DFT results

Ag₂SnSb (space group #160) by PBEsol (remark: without LO-TO splitting) => ω_max(Γ) 135 1/cm
V₄SnN₂Se (space group #187) by PBEsol (remark: without LO-TO splitting) => ω_max(Γ) 615 1/cm
AlTe (space group #160) by r²SCAN+D3(BJ) (remark: without LO-TO splitting) => ω_max(Γ) 441 1/cm
Ca₂PtAuP₂ (space group #187), (001)-plane biaxial strain: +4.5%, cell clamped out of plane by PBEsol (remark: without LO-TO splitting) => ω_max(Γ) 270 1/cm